Calculated properties

crystal  symmetry  functional  g(E_F) [per eV per atom]
Y6Zn2In  Immm  DFT-r2SCAN  0.76
ZrVCo  Amm2  DFT-r2SCAN  0.83
Ni3PtAl4  R3  DFT-r2SCAN  0.23
GaIr4Y4  C2/m  DFT-r2SCAN  0.52